DFT results

| crystal | symmetry | system | method | surface ionization potential (IP) [eV] |
|---|---|---|---|---|
| In2SnS | I-42d | (110) surface plane | r2SCAN+rVV10 | 4.77 |
| NaCrF6 | Pnma | (101) surface, ending in F over 2 F and Na2Cr, from the bulk band edges | r2SCAN+U | 8.54 |
| CuGaSeS | Cc | (11-1) surface, ending in Cu over S and Cu, from the bulk band edges | HSE06 hybrid DFT | 5.63 |
| In6WO12 | R-3 | (11-20) surface plane, top layer In, then O, O, In and O, from the bulk band edges | r2SCAN meta-GGA | 6.14 |